Computed values

| Formula | Symmetry | Case | Functional | Remark | Result |
|---|---|---|---|---|---|
| triclinic C$_{24}$H$_{18}$N$_{4}$ | P$\bar{1}$ | - | HSE06 | - | theoretical bandgap energy 3.20 eV |
| hcp Tm | - | - | r2SCAN | - | thulium 5d density of states at the Fermi energy per eV per thulium atom 0.75 |
| trigonal LiMnTiF$_{6}$ | P321 | - | r2SCAN+U | - | zz component of the Mn electric-field-gradient tensor in its principal axis system -1.71 ×10²¹ V/m²; η$_{Q}$(Mn) 0.87; magnitude of C$_{Q}$(Mn) 13.7 MHz; highest Mn NQR frequency 3.70 MHz; zz component of the Ti electric-field-gradient tensor in its principal axis system 8.40 ×10²¹ V/m²; η$_{Q}$(Ti) 0.09 |
| triclinic C$_{18}$H$_{20}$O$_{4}$ | P$\bar{1}$ | - | HSE06 | - | theoretical bandgap energy 4.82 eV |
| amorphous aluminum silicon barium oxynitride (Al$_{0.62}$Si$_{0.3}$Ba$_{0.08}$O$_{0.908}$N$_{0.468}$) | - | - | r2SCAN+rVV10 | a learned potential made the glass | c$_{v}$ (harmonic, 100 K) 0.206 J/g·K; c$_{v}$ (harmonic, 150 K) 0.344 J/g·K; c$_{v}$ (harmonic, 200 K) 0.466 J/g·K; c$_{v}$ (harmonic, 250 K) 0.569 J/g·K; c$_{v}$ (harmonic, 300 K) 0.652 J/g·K; c$_{v}$ (harmonic, 400 K) 0.772 J/g·K |
| Au3Ga | Cmcm | - | r2SCAN | - | average interband ε₂ between 800 and 2500 nm 52 |
| single-layer WSSe (S side down)/hafnium ditelluride interface | - | - | r2SCAN+rVV10 | - | work of separation without relaxation 0.262 J/m²; interlayer distance 3.52 angstrom; WF of the contact 4.88 eV; shift of the vacuum level caused by the 2D overlayer -0.709 eV |
| TiTaCu | P4/nmm | at 3 GPa | HSE06 | - | theoretical bandgap energy 0.00 eV |
| rhombohedral MnCr$_{2}$SnO$_{6}$ | R3 | - | r2SCAN+U and HSE06 | signs depend on the cell's orientation | piezoelectric stress coefficient e$_{11}$ -0.18 C/m2; piezoelectric stress coefficient e$_{14}$ 0.08 C/m2; piezoelectric stress coefficient e$_{15}$ -0.16 C/m2; piezoelectric stress coefficient e$_{22}$ -0.22 C/m2; piezoelectric stress coefficient e$_{31}$ -0.08 C/m2; piezoelectric stress coefficient e$_{33}$ 0.88 C/m2 |
| Ir5In3 | Cmmm | - | r2SCAN | - | elastic modulus c$_{11}$ 289 GPa; elastic modulus c$_{12}$ 194 GPa; elastic modulus c$_{13}$ 200 GPa; elastic modulus c$_{22}$ 316 GPa; elastic modulus c$_{23}$ 168 GPa; elastic modulus c$_{33}$ 323 GPa |
| monoclinic Ti$_{9}$SnO$_{20}$ | C2/m | - | r2SCAN | - | effective electron mass in the b direction 1.5 m_e; effective electron mass at 29° to the ab-plane normal 2.2 m_e; electron mass 2° off the [10$\bar{1}$] direction 3.8 m_e |
| Ba3AlAs3 | Cmce | - | r2SCAN | - | formation energy per atom -1.28 eV/atom |
| tetragonal ZrTi$_{2}$Pd | P4/mmm | - | r2SCAN | - | bulk modulus 126 GPa |
| orthorhombic CsTbCdSe$_{3}$ | Cmcm | - | r2SCAN+rVV10 | - | elastic modulus c$_{44}$ 10.7 GPa; elastic modulus c$_{55}$ 23.8 GPa; elastic modulus c$_{66}$ 16.2 GPa |
| La2Ni3Ga | P-6m2 | - | PBEsol | - | lowest Γ-point phonon frequency excluding acoustic modes (imaginary reported as negative) 65.55 cm⁻¹; ab-plane electron-phonon resistivity at room temperature 45.86 micro-ohm cm; phonon contribution to the c-axis resistivity at room temperature 74.53 micro-ohm cm; electron-phonon interaction constant lambda 0.550; average distance an electron travels between collisions at room temperature 4.163 nm |
| orthorhombic MoIr$_{2}$Co | Amm2 | - | PBEsol | - | bulk modulus 336 GPa |
| rhombohedral RbSn$_{2}$(PO$_{4}$)$_{3}$ | R$\bar{3}$ | electrons in the conduction band | HSE06 with spin–orbit coupling | - | absolute Seebeck coefficient S(T = 900 K) at doping level N = 1e+18 cm⁻³ -551 μV K⁻¹; absolute Seebeck coefficient S(T = 900 K) at doping level N = 1e+19 cm⁻³ -354 μV K⁻¹; absolute Seebeck coefficient S(T = 900 K) at doping level N = 1e+20 cm⁻³ -170 μV K⁻¹ |
| tetragonal CaScZn$_{2}$ | P4/mmm | - | r2SCAN | - | worst-axis resistivity scaling figure of merit ρ$_{0}$ × λ 29.0 ×10⁻¹⁶ Ω m² |
| monoclinic YSF | C2/m | - | r2SCAN | - | average partial charge on yttrium by Bader partitioning 2.19 e; average partial charge on sulfur by Bader partitioning -1.35 e; average partial charge on fluorine by Bader partitioning -0.83 e |
| monoclinic InSbSe$_{4}$ | P2/m | - | r2SCAN with spin–orbit coupling | The undoped crystal's own electrons and holes change the coefficient by 10 μV/K or more up to 10²⁰ per cm³ at 300 K, up to 10²¹ at 600 K and up to 10²¹ at 900 K, and the second set's often at heavier doping and lower temperature too. Those values, of which some even have their sign reversed, hang on the overlap, and on giving electrons and holes the same relaxation time. r2SCAN can close a real gap. HSE06 gives these bands a gap of 0.11 eV | intrinsic Seebeck coefficient at room temperature 8 μV K⁻¹; intrinsic Seebeck coefficient at 600 K 6 μV K⁻¹; intrinsic Seebeck coefficient at 900 K -7 μV K⁻¹ |
| monoclinic In$_{2}$Mo$_{2}$O$_{7}$(SeO$_{3}$)$_{2}$·H$_{2}$O | C2/c | - | HSE06 | - | theoretical bandgap energy 4.49 eV |
| tetragonal CdZnF$_{4}$ | I4$_{1}$/a | - | r2SCAN shifted to the HSE06 gap | - | RI at 589 nm (polarization ⊥ c) 1.56; refractive index n$_{c}$ at 589 nm 1.55 |
| tetragonal MgZnTe$_{2}$ | P$\bar{4}$m2 | Al replacing Zn, in the growth environment that most promotes this defect | r2SCAN+rVV10 with HSE06 band edges | further charges may be stable | E$_{f}$(q = +1, E$_{F}$ = E$_{VBM}$) -1.21 eV; E$_{f}$(q = -1, E$_{F}$ = E$_{VBM}$) 3.52 eV |
| CaLa2HfO6 | P21/c | (010) surface, 9.0 Å film | HISS+SOC | doubtful: it includes the strain energy of another functional's geometry | surface energy per unit area 1.15 J/m² |